Simulation summary

1. double perovskite LuBa2SbO6: hybrid DFT (HSE06) calculated smallest valence-to-conduction band separation at the same k-point 5.46 eV
2. VO (vanadium(II) oxide) in Pmmn: r2SCAN+U calculated smallest valence-to-conduction band separation at the same k-point 2.70 eV
3. Cs2Pb2PoCO3F2 in P-6m2: hybrid DFT (HSE06) calculated smallest valence-to-conduction band separation at the same k-point 1.52 eV
4. V2LiRbO6 in C2/c: hybrid DFT (HSE06) calculated smallest valence-to-conduction band separation at the same k-point 4.46 eV, calculated band gap with SOC 4.39 eV
5. PdZnTeO6 in P-31c: hybrid DFT (HSE06) calculated smallest valence-to-conduction band separation at the same k-point 3.30 eV
6. Np2Ba3N6 in I4/mmm: hybrid DFT (HSE06) calculated smallest valence-to-conduction band separation at the same k-point 1.11 eV
7. Ruddlesden-Popper Al2La2SrO7: hybrid DFT (HSE06) calculated smallest valence-to-conduction band separation at the same k-point 4.73 eV, calculated band gap with SOC 4.49 eV, density 6.14 g/cm³, signed distance to the hull of all other phases (positive above) 8 meV/atom
8. Y3Si5ON9 in Pbcm: hybrid DFT (HSE06) calculated smallest valence-to-conduction band separation at the same k-point 4.32 eV
9. C24H30S2Se4 in P-1: r2SCAN+rVV10 calculated smallest valence-to-conduction band separation at the same k-point 1.15 eV
10. URb2Sb3O12 in R-3m: hybrid DFT (HSE06) calculated smallest valence-to-conduction band separation at the same k-point 0.20 eV
11. kesterite SnBeCu2Se4: hybrid DFT (HSE06) calculated smallest valence-to-conduction band separation at the same k-point 1.20 eV, calculated band gap with SOC 1.12 eV, calculated smallest same-k valence-to-conduction gap with SOC 1.12 eV
12. MgAg2GeTe4 in I-4: hybrid DFT (HSE06) calculated smallest valence-to-conduction band separation at the same k-point 1.09 eV, calculated band gap with SOC 0.87 eV
13. ULi3Te4 in P2/c: hybrid DFT (HSE06) calculated smallest valence-to-conduction band separation at the same k-point 0.86 eV
14. TaN2 (tantalum dinitride) in P-3m1: DFT (r2SCAN) calculated smallest valence-to-conduction band separation at the same k-point 0.59 eV
15. AgPuTeSe in C2/m: hybrid DFT (HSE06) calculated smallest valence-to-conduction band separation at the same k-point 1.94 eV
16. PuLaSr2O6 in P21/c: DFT (r2SCAN) calculated smallest valence-to-conduction band separation at the same k-point 1.39 eV, calculated band gap with SOC 1.37 eV